{"formula": "CdHg3Te4", "sg": "No. 215", "xc": "r²SCAN", "net magnetic moment μ [μ_B/atom]": 0.00}
{"formula": "TcCdCs2Cl6", "sg": "No. 225", "xc": "r²SCAN", "mass per unit volume [g/cc]": 3.89, "cohesive energy (E_coh) [eV atom⁻¹]": 3.19}
{"formula": "Sn3PtRh2Zr3", "sg": "No. 44", "xc": "r²SCAN", "net magnetic moment μ [μ_B/atom]": 0.00}
{"formula": "KNb3Sb5", "sg": "P6/mmm", "xc": "r²SCAN", "E_f [eV atom⁻¹]": -0.33}